First-principles data

In<sub>2</sub>Ca<sub>2</sub>SrAs<sub>4</sub> in C2/m, monoclinic; SOGGA11; unit cell volume (Z = 2): 555.7 Å³
Ta<sub>16</sub>RhBa<sub>7</sub>O<sub>48</sub> in P-31m, trigonal; PBEsol; volume of the unit cell: 1081 Å³; number of atoms in the cell: 72
NiYO<sub>3</sub> in Pnma, orthorhombic; PBE; unit cell volume: 215.4 Å³; number of atoms in the cell: 20; volume per atom: 10.77 Å³
Mg3Sb2 in P2/m; r2SCAN; unit cell volume: 553.8 Å³; number of atoms in the cell: 20